Calculated properties

La0.5Bi1.5O2Te [I4/mmm], statistically disordered mixed crystal; r2SCAN; mixing enthalpy 5.4 meV per atom; interaction parameter of mixing Ω_mix 0.072 eV per shared site; calculated density 8.63 g/cm³; excess volume relative to Vegard's law 0.1 %
HgTe0.381S0.619 [P3221], statistically disordered mixed crystal; r2SCAN+rVV10; mixing enthalpy 26.1 meV per atom; interaction parameter of mixing Ω_mix 0.221 eV per shared site; calculated density 8.30 g/cm³; excess volume relative to Vegard's law 2.1 %
La2NiPt0.25Mn0.75O6 [P21/c], statistically disordered mixed crystal; r2SCAN+U; mixing enthalpy 3.8 meV per atom; interaction parameter of mixing Ω_mix 0.203 eV per shared site; net spin magnetization 0.42 μB per atom; calculated density 7.30 g/cm³; excess volume relative to Vegard's law 0.1 %
Mo0.375Al0.625N [P63mc], statistically disordered mixed crystal; r2SCAN; mixing enthalpy 189.0 meV per atom; interaction parameter of mixing Ω_mix 1.612 eV per shared site; net spin magnetization 0.06 μB per atom; calculated density 4.97 g/cm³; excess volume relative to Vegard's law 2.0 %
Bi1.25Gd0.75Sn2O7 [Fd-3m], statistically disordered mixed crystal; r2SCAN (remark: The cell didn't keep the structure that is given, since the atoms of one kind of site moved 0.25 Å together, so its values are those of a distorted form); mixing enthalpy -9.1 meV per atom; interaction parameter of mixing Ω_mix -0.214 eV per shared site; calculated density 8.10 g/cm³; excess volume relative to Vegard's law 1.2 %
InAs0.889P0.111 [F-43m], statistically disordered mixed crystal; r2SCAN+rVV10; mixing enthalpy 1.5 meV per atom; interaction parameter of mixing Ω_mix 0.030 eV per shared site; calculated density 5.52 g/cm³; excess volume relative to Vegard's law 0.0 %